Computed values

Calculations on monoclinic nickel germanide NiGe₂ (#12) (-1.5% axial strain in the [100] direction) with PBEsol+DMFT yield an electronic heat capacity coefficient γ of 2.532 mJ/(mol K²).
Calculations on cubic Fe-Ir compound FeIr₇ (#225) with PBEsol+DMFT (remark: not the ground state) yield an electronic heat capacity coefficient γ of 26.472 mJ/(mol K²).
Calculations on rhombohedral Ti₂GeN (#166) with PBEsol+DMFT yield an electronic heat capacity coefficient γ of 6.544 mJ/(mol K²).
Calculations on tetragonal Hf-Rh-Au compound Hf₄RhAu (#123) with PBEsol+DMFT yield an electronic heat capacity coefficient γ of 8.052 mJ/(mol K²).
With PBEsol+DMFT, we obtain for a (001) slab of monoclinic titanium nickel arsenide Ti₂NiAs (#11) (13.1 Å slab) an electronic heat capacity coefficient γ of 12.752 mJ/(mol K²).
Calculations on orthorhombic cobalt silicide Co₅Si (#65) with PBEsol+DMFT yield an electronic heat capacity coefficient γ of 46.422 mJ/(mol K²).
In the lab, LaNi2 (phase not stated) shows a Sommerfeld coefficient of 12.519 mJ/(mol K²) (low-temperature heat capacity). Calculations on cubic Laves phase LaNi₂ with PBEsol+DMFT yield an electronic heat capacity coefficient γ of 3.366 mJ/(mol K²).
With PBEsol+DMFT, we obtain for the (010) surface of MgRh2Zn3 (P21/m) (8.1 Å film) an electronic heat capacity coefficient γ of 6.876 mJ/(mol K²).
Calculations on a (111)-oriented film of hafnium cobalt boride Hf₂Co₆B (thickness: approx. 9 Å, indexing: ordered cell, substitution: Ni for outermost Co) with PBEsol+DMFT yield an electronic heat capacity coefficient γ of 24.966 mJ/(mol K²).
With PBEsol+DMFT, we obtain for orthorhombic Pt-Pd-In compound Pt₃Pd₂In (#70) (external pressure of 2.5 GPa) an electronic heat capacity coefficient γ of 8.604 mJ/(mol K²).
With PBEsol+DMFT, we obtain for tetragonal HfFeBC (#129) (remark: not the ground state) an electronic heat capacity coefficient γ of 12.296 mJ/(mol K²).
Calculations on tetragonal barium ruthenium phosphide BaRuP (#129) with PBEsol+DMFT yield an electronic heat capacity coefficient γ of 4.854 mJ/(mol K²).
Calculations on trigonal TiPtS₂Te₂ (#156) with PBEsol+DMFT yield an electronic heat capacity coefficient γ of 15.588 mJ/(mol K²).
With PBEsol+DMFT, we obtain for trigonal ordered Hf₀.₇₅Ti₀.₂₅Se₁.₂₅Te₀.₇₅ (#156) (external pressure of 8 GPa) an electronic heat capacity coefficient γ of 1.893 mJ/(mol K²).
With PBEsol+DMFT, we obtain for CoFe5 (Amm2) an electronic heat capacity coefficient γ of 27.210 mJ/(mol K²).
With PBEsol+DMFT, we obtain for hexagonal nickel germanide Ni₂Ge (#194) (-1% (112̄0) biaxial strain) an electronic heat capacity coefficient γ of 5.223 mJ/(mol K²).
With PBEsol+DMFT, we obtain for Ni3Se2 (Cmcm) an electronic heat capacity coefficient γ of 13.415 mJ/(mol K²).
Calculations on tetragonal Ni-Ag compound NiAg₆ (#139) with PBEsol+DMFT yield an electronic heat capacity coefficient γ of 9.849 mJ/(mol K²).
Calculations on Hf2TaFe4Ge4 (Immm) with PBEsol+DMFT yield an electronic heat capacity coefficient γ of 53.35 mJ/(mol K²).
With PBEsol+DMFT, we obtain for hexagonal W-Ni-Al compound W₃Ni₂Al₃ (#189) an electronic heat capacity coefficient γ of 16.560 mJ/(mol K²).
With PBEsol+DMFT, we obtain for hexagonal hafnium zirconium vanadium nitride HfZrVN₃ (#186) an electronic heat capacity coefficient γ of 3.924 mJ/(mol K²).
Calculations on orthorhombic Ir-Fe-Ru compound IrFe₆Ru₂ (#71) with PBEsol+DMFT yield an electronic heat capacity coefficient γ of 72.099 mJ/(mol K²).
Calculations on cubic Zr-Ru-Co-Mg compound ZrRuCoMg (#216) with PBEsol+DMFT yield an electronic heat capacity coefficient γ of 8.684 mJ/(mol K²).
Calculations on V6Mo (P-1) with PBEsol+DMFT yield an electronic heat capacity coefficient γ of 32.592 mJ/(mol K²).